Within r2SCAN, Nb1 Pd9 Sn2 (space group P4/mmm) is found to have a Nb 4d partial density of states at the Fermi level per eV per Nb atom of 0.89, a Pd 4d partial density of states at the Fermi level per eV per Pd atom of 0.20, a Sn 5s partial density of states at the Fermi level per eV per Sn atom of 0.009 and a Sn 5p partial density of states at the Fermi level per eV per Sn atom of 0.46. Cd3 Se2 Te3 Zn2 (space group Imm2) was studied in r2SCAN, where its lowest ω_opt(Γ) (< 0 if imaginary) equals 28.12 cm-1. Within r2SCAN, wurtzite MgSe (space group P63mc) (-2.25% uniaxial strain along [11-20], other dimensions held) is found to have a directional harmonic mean hole mass ⟨1/mh*⟩⁻¹ of 0.624 m_e, an E_strain of 3.290 meV per atom and a uniaxial stress σ (positive in tension) of -1.772 GPa. BaBeP2O7 (space group P-1) was studied in r2SCAN, where its electron m* at 19° relative to the c axis equals 0.49 m_e, its electron m* at 14° relative to [1−10] equals 0.50 m_e and its electron m* at 18° relative to [111] equals 0.57 m_e. Within r2SCAN, Cs1 Mg1 Rb1 Sn1 (space group Amm2) is found to have a conduction-band effective mass of 0.29 m_e. Within r2SCAN with HSE06 band edges, F on S's site in CuZn2AlS4 (space group I-42m) (in the growth that favours it most) is found to have a defect formation energy ΔHD,q (q = +1, EF = EV) of 0.55 eV and a defect formation energy ΔHD,q (q = -1, EF = EV) of 4.70 eV. Within r2SCAN+rVV10, Au1 Bi3 Rh1 (space group P2_1/c) is found to have a formation energy of -0.08 eV atom⁻¹. Within HSE06, interstitial vanadium diffusion in 3C-silicon carbide (neutral charge state, unpaired electrons: 5) (remark: In r2SCAN, at the highest saddle, a mostly filled level lies 0.13 eV above the host's conduction edge, so with that method's gap the defect may not hold this charge there; If the spin changes on the way, to 3 unpaired electrons, the barrier in r2SCAN could be as low as 2.88 eV; If the spin changes on the way, to 3 unpaired electrons, the barrier in HSE06 could be as low as 2.90 eV; If the spin changes on the way, to 1 unpaired electrons, the barrier in r2SCAN in the smaller cell could be as low as 3.09 eV; this method missed its lab check) is found to have a 3D migration barrier of 3.50 eV.